Computed values

When Co4 Fe5 Ge1 (R-3m) (double counting: fixed, bands: r2scan, kelvin: 600) is calculated with r²SCAN+DMFT at 600 K with a fixed double counting, the spectral weight on magnetic ions normalised to the total at the poorer edge of the DMFT energy gap, assigned 0 if there is no gap or a broad band sets it is 0.00 %.